Calculations on YAu6Sn (C2/m) with DFT-r2SCAN yield a C46 of -1.1 GPa.
Calculations on Ba2SnSe2S2 (P21/m) with r²SCAN+rVV10 yield a C44 of 16.6 GPa, a C55 of 23.1 GPa, a C66 of 9.8 GPa, a C15 of -11.7 GPa, a C25 of 0.8 GPa and a C35 of 7.7 GPa.